Formula  Symmetry  System  Functional  Result
SrBi$_{2}$NiSe$_{5}$  P2$_{1}$/m, No. 11  -  PET-OMat, harmonic, at constant volume, on a structure that the potential relaxed and DFT didn't  harmonic heat capacity at 298 K by a learned potential 217.8 J/(mol K)
CTi2  P-3m1  -  PBEsol+DMFT  electronic specific-heat coefficient γ 4.929 mJ/(mol K²)
ZrTiSi  I4/mmm, No. 139  -  PBEsol+DMFT  electronic specific-heat coefficient γ 8.313 mJ/(mol K²)
CoNiCuAl  F-43m  (110) surface, 6.0 Å film  PBEsol+DMFT  electronic specific-heat coefficient γ 30.040 mJ/(mol K²)